Simulation summary

compound	symmetry	theory	intrinsic thermopower at 900 K [μV K⁻¹]
CaAu2SnS4	I222	HSE06 + spin-orbit coupling	-169